Pd5Cu3 (space group Fmmm) was studied in r2SCAN meta-GGA, where its nearest neighbours (Pd–Cu) equals 2.66 Å, its nearest neighbours (Pd–Pd) equals 2.66 Å and its nearest neighbours (Cu–Cu) equals 2.69 Å. Within GW (G0W0@r2SCAN), Sr2Ca2P2O (space group I4/mmm, tetragonal) is found to have a calculated band gap of 2.42 eV.